Calculated properties

According to a learned potential, on slabs that it relaxed and DFT didn't, Hf4Ir7Ge6 (space group Im-3m) has a Wulff-averaged surface energy from slabs optimized by a machine learning interatomic potential without DFT relaxation of 2.17 J/m^2, a fractional contribution of the dominant facet family to the Wulff surface area, using MLFF-relaxed rather than DFT-relaxed slabs of 61 %, a flatness of the Wulff polyhedron based on surface slabs relaxed only with a machine-learned force field of 1, an elongation of the Wulff construction from slabs optimized with a machine learning interatomic potential but not with DFT of 1 and a Wulff shape sphericity (MLIP-relaxed slabs, no DFT relaxation) of 0.95. At the a learned potential, on slabs that it relaxed and DFT didn't level, RbC4O3N2H4I (space group P21/c, no. 14) shows a Wulff-averaged surface energy from slabs optimized by a machine learning interatomic potential without DFT relaxation of 0.18 J/m^2, a fractional contribution of the dominant facet family to the Wulff surface area, using MLFF-relaxed rather than DFT-relaxed slabs of 21 %, a flatness of the Wulff polyhedron based on surface slabs relaxed only with a machine-learned force field of 1.52, an elongation of the Wulff construction from slabs optimized with a machine learning interatomic potential but not with DFT of 1.22 and a Wulff shape sphericity (MLIP-relaxed slabs, no DFT relaxation) of 0.87. According to a learned potential, on slabs that it relaxed and DFT didn't, BaHg3ZnTe5 (space group P213, no. 198) has a Wulff-averaged surface energy from slabs optimized by a machine learning interatomic potential without DFT relaxation of 0.31 J/m^2, a fractional contribution of the dominant facet family to the Wulff surface area, using MLFF-relaxed rather than DFT-relaxed slabs of 100 %, a flatness of the Wulff polyhedron based on surface slabs relaxed only with a machine-learned force field of 1, an elongation of the Wulff construction from slabs optimized with a machine learning interatomic potential but not with DFT of 1 and a Wulff shape sphericity (MLIP-relaxed slabs, no DFT relaxation) of 0.90.